DFT results

## tetragonal tantalum vanadium nitride TaV2N3 (P4/mmm)
PBEsol+DMFT results
γ: 15.186 mJ/(mol K²)

## Ti6O (P-31m), -2% uniaxial strain along [11-20]
PBEsol+DMFT results
γ: 14.644 mJ/(mol K²)